{"formula": "Co-Ir compound CoIr₃", "sg": "P4/mmm", "xc": "r2SCAN", "formation enthalpy [eV atom⁻¹]": 0.03}